Computed values

1. Li₄FeCr₃O₈ (lithium iron chromium oxide) (No. 12): r2SCAN+U unit cell volume 282.6 Å³, number of formula units Z 2
2. V-Rh compound VRh (No. 10): PET-OMat-S (machine-learned potential) unit cell volume (Z = 3) 82.08 Å³
3. InBr3 (C2/m): PBE+D3 unit cell volume 504.5 Å³, number of formula units Z 4, volume per atom 31.53 Å³
4. Ga3NAs2 (P3m1): DFT (LDA) unit cell volume (6 atoms) 109.5 Å³